Calculations on VRh2 (Pnma) with r2SCAN+rVV10 yield a work of adhesion to Cu(111) by r2SCAN+rVV10 of 3.62 J/m², an energy of the interface with Cu(111) by r2SCAN+rVV10 of 1.20 J/m² and a wetting ratio with Cu(111) by r2SCAN+rVV10 of 0.972.
With r2SCAN+rVV10, we obtain for α-ThSi2-type LaSi2 a work of adhesion to Cu(111) by r2SCAN+rVV10 of 2.13 J/m², an energy of the interface with Cu(111) by r2SCAN+rVV10 of 0.66 J/m² and a wetting ratio with Cu(111) by r2SCAN+rVV10 of 0.571.